Crystal	Symmetry	Method	Binding energy of the lowest direct exciton [eV]	Energy of the lowest bright exciton [eV]	Refractive index at 589 nm with excitons	measured
K2HfF6	P-62m	G0W0+BSE	2.086	9.219	1.539	K2HfF6 (C2/c): refractive index = 1.461 (at 589 nm, middle principal value)